lutetium gallium telluride Lu<sub>2</sub>GaTe (space group R-3m) by r2SCAN meta-GGA → calculated band gap 0.00 eV
indium tin arsenide In<sub>16</sub>SnAs<sub>15</sub> (space group I-43m), no spin by r²SCAN+rVV10 → cell volume per atom 28.5 Å³ per atom
intermetallic Pd<sub>6</sub>Au<sub>5</sub>In (space group P2/m) by HSE06 hybrid DFT → formation energy from the elements -0.31 eV atom⁻¹
intermetallic VCo<sub>7</sub> (space group P-6m2) by r2SCAN meta-GGA → real part of the relative permittivity at 633 nm -3.5, imaginary part of the dielectric constant at a wavelength of 633 nm 40
BaSb2Te4 (space group P21/c) by HSEsol → formation energy from the elements -0.66 eV atom⁻¹
ScFe6Ga6 (space group Immm), (101) surface, ending in Ga over Ga and 4 Fe and, on the other side, ending in ScFe2Ga2 over Ga by r2SCAN meta-GGA → surface energy γ̄ (mean of top and bottom surfaces) 1.72 J/m², tensile surface stress averaged over both faces and all in-plane directions 0.5 N/m
Ba<sub>2</sub>LuSbO<sub>6</sub> (space group Fm-3m), free holes by r²SCAN+SOC → 600 K Seebeck coefficient when doped to 1e+18 carriers per cubic centimeter 860 μV/K, 600 K Seebeck coefficient when doped to 1e+19 carriers per cubic centimeter 662 μV/K, 600 K Seebeck coefficient when doped to 1e+20 carriers per cubic centimeter 464 μV/K, 600 K Seebeck coefficient when doped to 1e+21 carriers per cubic centimeter 266 μV/K
TlCdSbCl6 (space group P312) by r²SCAN+rVV10 → hull distance 56 meV atom⁻¹, cohesive energy 2.79 eV atom⁻¹, density 3.94 g/cm3, energy of formation including the spin-orbit interaction -1.173 eV atom⁻¹
Ac<sub>2</sub>O<sub>2</sub>Se (space group P-3m1), at 300 K by r2SCAN meta-GGA → κ<sub>L</sub> 9.8 W/m-K, isotopically pure lattice thermal conductivity 9.9 W/m-K, lattice thermal conductivity κ<sub>L</sub> for 100 nm grains 5.8 W/m-K, thermal diffusivity due to phonons 6.0 mm²/s, C<sub>V</sub>/V 1.63 MJ/(m³ K), heat-capacity-weighted anharmonic phonon linewidth as a percentage of frequency 1.2
Fm-3m Rh(100)/I-4 Hg<sub>2</sub>GeSe<sub>4</sub>(001) Schottky contact by r²SCAN+rVV10 with HSE06 band edges (remark: this method failed a lab check: a barrier's change between two metals on one substrate) → φ<sub>Bn</sub> -0.28 eV, φ<sub>Bp</sub> 1.40 eV
uranium technetium germanide U<sub>4</sub>Tc<sub>7</sub>Ge<sub>6</sub> (space group Im-3m), (111) face, top layer 3 Ge, then U<sub>4</sub>Tc<sub>6</sub> by r2SCAN meta-GGA → vacuum work function 3.99 eV
magnesium nickel ruthenium carbide MgNi<sub>2</sub>RuC (space group P4/mmm) by r2SCAN meta-GGA → wavelength of the dip in reflectivity 390 nm, reflectance at the local minimum of the reflection spectrum 35 %
intermetallic ScTa<sub>5</sub>Ru<sub>6</sub> (space group Cmmm) by r2SCAN meta-GGA → electronic density of states N(E<sub>F</sub>) with SO coupling 0.82 per eV per atom, cohesive energy E<sub>c</sub> including the spin-orbit interaction 6.98 eV atom⁻¹
HfGeTe<sub>3</sub> (space group Pnma) by r²SCAN+rVV10 shifted to the HSE06 gap → calculated absorption edge offset above E<sub>g</sub> 0.13 eV, threshold energy for direct absorption of 10 per micrometer 1.23 eV, linear absorption coefficient (direct transitions, 589 nm) 20 per μm, ideal solar cell efficiency for a 0.5 μm thick absorber with direct absorption only 15.3 %
In<sub>3</sub>(PO<sub>4</sub>)<sub>2</sub> (space group I-43d) by r2SCAN meta-GGA → electric field gradient V<sub>zz</sub> at In -26.1 ×10²¹ V/m², asymmetry parameter of the electric field gradient at In 0.53, magnitude of e²qQ/h at the In site 488 MHz, maximum indium nuclear quadrupole resonance (NQR) frequency 79.4 MHz, electric field gradient V<sub>zz</sub> at P 1.03 ×10²¹ V/m², asymmetry parameter of the electric field gradient at P 0.00
silicon phosphide, two-dimensional crystal, two layers, parallel, P over P by HSE06+D3 → ionization potential 6.19 eV